First-principles data

Calculations on YScV2O8 (space group I-4m2) with r²SCAN yield a unit-cell volume of 300.5 Å³ and a number of formula units Z of 2.
With MACE-MPA-0 (machine-learned potential), we obtain for Pb2Sn2SeS3 (space group Cmmm, no. 65) a unit-cell volume of 430.5 Å³ and a number of atoms in the cell of 16.
With GGA-PBEsol, we obtain for InGaMo2O8 (space group P-3m1, no. 164) a unit-cell volume of 198.6 Å³, a number of formula units Z of 1 and a volume per atom of 16.55 Å³.
Calculations on HgTaS2 (space group Aem2, no. 39) with rev-vdW-DF2 yield a unit-cell volume of 351.2 Å³, a number of formula units Z of 4 and a volume per atom of 21.95 Å³.
Calculations on H2MnOCl2 (space group Pnma, no. 62) with GGA-PBEsol yield a unit-cell volume of 368.4 Å³ and a number of atoms in the cell of 24.
With PBEsol+D3(BJ), we obtain for GaAlN2 (space group R3m, no. 160) a unit-cell volume (hexagonal axes) of 132.3 Å³, a number of formula units Z of 3 and a volume per atom of 11.03 Å³.
With PBE+U, we obtain for SrCaHf2O6 (space group P4/mmm) a unit-cell volume of 140.4 Å³, a number of formula units Z of 1 and a volume per atom of 14.04 Å³.
Calculations on cubic RbSnI3 with PET-OMAD-S (machine-learned potential) yield a unit-cell volume (5 atoms) of 228.0 Å³.
Calculations on Cd4IrAuIn2 (space group P-6m2, no. 187) with PET-MAD-S 1.6 (machine-learned potential) yield a unit-cell volume of 164.7 Å³ and a number of atoms in the cell of 8.
Calculations on CsKScBiS4 (space group P2/m) with r2SCAN+D3(BJ) yield a unit-cell volume of 210.6 Å³ and a number of formula units Z of 1.
Calculations on TiNbMnRu (space group P4mm) with r2SCAN+rVV10 yield a unit-cell volume (Z = 1) of 57.02 Å³ and a volume per atom of 14.26 Å³.
With LDA, we obtain for NbTa (space group Pm-3m) a unit-cell volume of 34.76 Å³ and a number of formula units Z of 1.
With r²SCAN, we obtain for MgHgSi2Sb4 (space group I-4, no. 82) a unit-cell volume (16 atoms) of 484.7 Å³.
With PET-OMAD-S (machine-learned potential), we obtain for Ru2GeSi (space group P21, no. 4) a unit-cell volume of 107.7 Å³ and a number of formula units Z of 2.
Calculations on Zr5Hg (space group P4/mmm, no. 123) with GGA-PBEsol yield a unit-cell volume of 130.5 Å³ and a number of formula units Z of 1.
With r²SCAN, we obtain for RbHTeO3 (space group P1, no. 1) a unit-cell volume of 109.6 Å³ and a number of atoms in the cell of 6.
Calculations on MgTiIr2 (space group Fm-3m, no. 225) with LDA yield a unit-cell volume of 224.6 Å³ and a number of formula units Z of 4.
Calculations on Cu6Br5Cl (space group P31m) with GFN1-xTB (tight binding) yield a unit-cell volume of 286.5 Å³, a number of formula units Z of 1 and a volume per atom of 23.87 Å³.
Calculations on Sc3TiAs2 (space group P4/mmm) with GGA-PBE yield a unit-cell volume of 226.9 Å³ and a number of formula units Z of 2.
Calculations on In4PAs3 (space group Pmm2) with GGA-PBE yield a unit-cell volume of 229.4 Å³ and a number of formula units Z of 1.
With HSE06, we obtain for CuSn4 (space group P3121, no. 152) a unit-cell volume (Z = 3) of 366.2 Å³.
Calculations on La2SnO (space group P4/nmm, no. 129) with SevenNet-0 (machine-learned potential) yield a unit-cell volume (Z = 2) of 212.7 Å³.
Calculations on In3BP3As (space group Amm2, no. 38) with PET-MAD-S 1.6 (machine-learned potential) yield a unit-cell volume of 357.8 Å³, a number of atoms in the cell of 16 and a volume per atom of 22.36 Å³.
Calculations on Li2MgCdP2 (space group P-4m2, no. 115) with LDA yield a unit-cell volume (6 atoms) of 104.6 Å³.